[r2SCAN] NbMnH7 (C2/c): mass density = 2.91 g/cm³, energy relative to competing phases = 90 meV/atom, E_coh = 2.90 eV atom⁻¹
[r²SCAN+rVV10] LuSe3 (Cmcm, orthorhombic): mass density = 6.84 g/cm³, energy relative to competing phases = 137 meV/atom, E_coh = 4.35 eV atom⁻¹, density of states at the Fermi level = 0.41 per eV per atom
[r2SCAN] TiSi (P4/mmm): mass density = 4.41 g/cm³, E_coh = 5.20 eV atom⁻¹, density of states at the Fermi level = 0.481 per eV per atom [measured: TiSi (Pnma): density = 4.32 g/cm³ (X-ray)]
[r2SCAN] La3Te2I5 (P21/m): mass density = 5.18 g/cm³, energy relative to competing phases = 26 meV/atom, E_coh = 4.05 eV atom⁻¹
[r²SCAN+rVV10] Pd5GaI2 (I4/mmm): mass density = 8.70 g/cm³, energy relative to competing phases = 16 meV/atom, E_coh = 3.85 eV atom⁻¹, density of states at the Fermi level = 0.32 per eV per atom
[r²SCAN+rVV10] Ag2RaS2 (I4_1/amd, tetragonal): mass density = 6.04 g/cm³, energy relative to competing phases = 30 meV/atom, E_coh = 3.83 eV atom⁻¹
[r²SCAN+rVV10] gamma-CuCl: mass density = 4.36 g/cm³, E_coh = 3.30 eV atom⁻¹ [measured: density = 4.14 g/cm³ (cubic, 298 K), cohesive energy = 144.4 kcal/mol (298 K)]
[r2SCAN] AgRbO2 (Pmmm, orthorhombic): mass density = 5.40 g/cm³, energy relative to competing phases = 17 meV/atom, E_coh = 3.07 eV atom⁻¹
[r2SCAN] Al4Co8Fe3Hf (Pm-3m, cubic): mass density = 8.07 g/cm³, energy relative to competing phases = 36 meV/atom, E_coh = 4.93 eV atom⁻¹, density of states at the Fermi level = 0.15 per eV per atom
[r2SCAN] Sr2ZnWO6 (C2/m): mass density = 6.92 g/cm³, energy relative to competing phases = -12 meV/atom, E_coh = 5.72 eV atom⁻¹
[PBE] O3-NaCrO2 (R-3m): mass density = 4.28 g/cm³, energy relative to competing phases = -90 meV/atom, E_coh = 4.77 eV atom⁻¹
[r2SCAN] W2NbPb2O8 (Pmmm, orthorhombic): mass density = 9.08 g/cm³, energy relative to competing phases = 245 meV/atom, E_coh = 5.77 eV atom⁻¹, density of states at the Fermi level = 0.26 per eV per atom